DFT results

BaPtSeO6 (P312) by WC → calculated lowest direct bandgap 2.011 eV